compound; space group; theory; result
La4BiAsTe2; #10; r2SCAN+rVV10; "states at the Fermi level per eV per atom of its element (La 5d) 0.70; states at the Fermi level per eV per atom of its element (La 4f) 0.12; states at the Fermi level per eV per atom of its element (Bi 6s) 0.002; states at the Fermi level per eV per atom of its element (Bi 6p) 0.097; states at the Fermi level per eV per atom of its element (As 4s) 0.003; states at the Fermi level per eV per atom of its element (As 4p) 0.057"
AgPdF6; #2; r2SCAN; isochoric specific heat at 298 K 0.506 J/(g K)